Simulation summary

DFT (r2SCAN) gives hexagonal GaPt₂Ti (P6₃/mmc, No. 194) a unit cell volume of 128.0 Å³ and a number of formula units Z of 2. DFT (r2SCAN) gives trigonal Ba₂Ge₆Pd (P-3m1, No. 164) a volume of the unit cell (Z = 1) of 218.6 Å³. PET-OMat-S (machine-learned potential) predicts that orthorhombic Ag₃CoCu₄ (Pmm2, No. 25) has a volume of the unit cell (8 atoms) of 112.1 Å³. BEEF-vdW predicts that La2AsSe (C2/c) has a unit cell volume of 942.9 Å³ and a number of atoms in the cell of 32. r²SCAN+SOC predicts that hexagonal Se₂SnTa (P-6m2, No. 187) has a unit cell volume of 94.47 Å³, a number of atoms in the cell of 4 and a volume per atom of 23.62 Å³. MS-B86bl predicts that tetragonal Ge₂HfTaZr₂ (P4mm, No. 99) has a unit cell volume of 112.4 Å³ and a number of atoms in the cell of 6. DFT (r2SCAN) predicts that CaGe2 (P-3m1) has a conventional cell volume (Z = 1) of 69.00 Å³. PET-OMat-S (machine-learned potential) predicts that Au3CoSn3 (R-3) has a unit cell volume (hexagonal axes) of 873.1 Å³ and a number of formula units Z of 6. DFT (r2SCAN) predicts that rhombohedral LiNa₃S₈U₃ (R-3m, No. 166) has a unit cell volume (hexagonal axes) of 1081 Å³ and a number of formula units Z of 3. PET-OMat-S (machine-learned potential) gives tetragonal N₅Ta₂Ti₂V (I4mm, No. 107) a conventional cell volume of 200.7 Å³ and a number of formula units Z of 2. DFT-PBEsol predicts that orthorhombic C₂LiNa (Imm2, No. 44) has a conventional cell volume of 119.7 Å³ and a number of atoms in the cell of 8. r²SCAN+rVV10 gives cubic HLaPd₃ (Pm-3m, No. 221) a volume of the unit cell of 75.85 Å³ and a number of atoms in the cell of 5.